Simulation summary

formula	symmetry	case	theory	lattice thermal conductivity within one 100 nm grain (a) [W/(m K)]	lattice thermal conductivity within one 100 nm grain (b) [W/(m K)]	lattice thermal conductivity within one 100 nm grain (c) [W/(m K)]
PtTe2F	No. 12	T/K = 300	r²SCAN+rVV10	0.91	7.4	2.0
CuGeO3	No. 12	T/K = 300	r²SCAN+rVV10	3.4	19	2.6